Computed values

crystal & space group & method & remark & result \\
\hline
NaC2N3 & No. 5 & r²SCAN & - & magnetic moment 0.00 μB per formula unit \\
FeCo4In5 & P4/mmm & optPBE-vdW & other calculations of this phase find no net moment & total spin moment 3.02 μB/formula unit \\
Hf5O9F2 & No. 4 & r²SCAN & - & net magnetic moment 0.00 μB per formula unit \\
Pd6Pb2B & Fm-3m & r²SCAN & - & magnetic moment 0.00 μB/formula unit \\
Cu2Sb & P4/nmm & r2SCAN+rVV10 & - & total spin moment 0.00 μB/formula unit \\
UNd2O6 & No. 164 & r²SCAN & 4f moments left out & total spin moment 0.00 μB per formula unit \\
Ag2SiS3 & No. 36 & r2SCAN+rVV10 & - & total magnetic moment 0.00 μB/formula unit \\
CuFeSiO4 & Pnma & PBE+U & another spin order may be lower & magnetic moment per formula unit 3.00 μB \\